Sc3Bi (I4/mmm); DFT-r2SCAN; free-carrier plasma energy without interband screening: 2.84 eV; minimum unscreened ħω_p over polarizations: 2.17 eV; lowest plasmon excitation energy: 14.01 eV; solar energy absorption of an opaque layer: 49 %; VLT (10 nm film): 29 %; width of the hyperbolic region: 0.00 eV
Th2Si3 (Imm2); DFT-r2SCAN; formation enthalpy: -0.62 eV per atom
Pd1 Te3 Y2 (Pnma, no. 62); r²SCAN+rVV10; barycentre of the filled part of the Te 5p band referenced to the valence band edge Ev: -3.34 eV
Tl3ScSb2Se6 (C2/m); r²SCAN+rVV10 shifted to the HSE06 gap; long-wavelength refractive index: 3.83; optical permittivity ε_opt: 14.7; n(589 nm): 5.33; Δn (long-wavelength limit): 0.027; Δn(589 nm): 0.538; E_onset (direct absorption, α = 1/μm): 1.58 eV